At the DFT-r2SCAN level, Hg4PbSe4Te (Imm2) shows a unit-cell volume of 652.3 Å³, a number of atoms in the cell of 20 and a volume per atom of 32.62 Å³.
According to DFT-r2SCAN, CrCoNiPt (Pmmm) (remark: doubtful) has a unit-cell volume (4 atoms) of 49.64 Å³.
According to DFT-PBE, Ta3Nb2WSi2 (C2) has a unit cell volume of 536.3 Å³ and a number of atoms in the cell of 32.
According to PET-OMat-S (machine-learned potential), CoRuPd2Si2 (P-4m2) has a cell volume V of 82.83 Å³, a number of atoms in the cell of 6 and a volume per atom of 13.80 Å³.
At the DFT-PBEsol level, cobalt niobate (P42/mnm) shows a unit cell volume (Z = 2) of 201.6 Å³ and a volume per atom of 11.20 Å³.
At the DFT-PBEsol level, Tm2NiPd3Pb2 (Pn-3m) shows a conventional cell volume of 295.2 Å³, a number of atoms in the cell of 16 and a volume per atom of 18.45 Å³.
At the optB88-vdW level, ScGaO3 (R3c) shows a unit cell volume (hexagonal axes, 30 atoms) of 328.7 Å³.
At the DFT-PBEsol level, IrPt2CoAl4 (Cmmm) shows a cell volume V of 213.9 Å³ and a number of atoms in the cell of 16.
At the r2SCAN+SOC level, Ru2Rh3Pt2 (C2/m) shows a cell volume V of 197.1 Å³ and a number of atoms in the cell of 14.
At the PBE+U level, Ca2CdCo3O6 (Fmmm) shows a unit-cell volume of 1297 Å³ and a number of atoms in the cell of 96.
At the DFT-r2SCAN level, CaGaAl (P63/mmc) (remark: doubtful: it relaxed to a cell whose proportions differ from the given one's by over 8%) shows a cell volume V of 272.2 Å³, a number of atoms in the cell of 12 and a volume per atom of 22.68 Å³.
According to DFT-PBEsol, MnMoB2 (I-4m2) has a unit cell volume of 146.7 Å³ and a number of atoms in the cell of 16.
At the EAM (force field) level, TaMo5 (C2/m) shows a cell volume of 191.3 Å³ and a number of atoms in the cell of 12.
At the DFT-r2SCAN level, SrRh3Sn2 (P6/mmm) shows a volume of the unit cell (6 atoms) of 122.1 Å³.
At the DFT-r2SCAN level, RhAl3 (Pm-3m) shows a cell volume V (Z = 1) of 56.84 Å³.
At the DFT-PBEsol level, Cr3B4 (Immm) shows a unit cell volume (Z = 2) of 108.9 Å³.
At the DFT-r2SCAN level, RhPtGa4 (P4/mmm) shows a unit-cell volume of 102.2 Å³ and a number of formula units Z of 1.
At the PET-OMat-S+D3(BJ) (machine-learned potential) level, 3R-silver indium oxide shows a unit cell volume (hexagonal axes) of 179.9 Å³ and a number of atoms in the cell of 12.
At the DFT-PBEsol level, Sc2N (I41/amd) shows a unit cell volume (12 atoms) of 186.4 Å³.
According to DFT (LDA), 1T-tin diselenide has a cell volume of 73.92 Å³ and a number of atoms in the cell of 3.
According to DFT-r2SCAN, TmAgSn (P-62m) has a cell volume V of 205.3 Å³ and a number of atoms in the cell of 9.
According to DFT-PBEsol, MgTe2 (R-3m) has a cell volume (hexagonal axes, Z = 3) of 290.7 Å³.
At the r2SCAN+rVV10 level, Al2GeSiTe6 (R3) shows a unit cell volume (hexagonal axes, 30 atoms) of 875.4 Å³.
At the DFT-PBEsol level, wurtzite GaN (P63mc) shows a volume of the unit cell (Z = 2) of 45.49 Å³.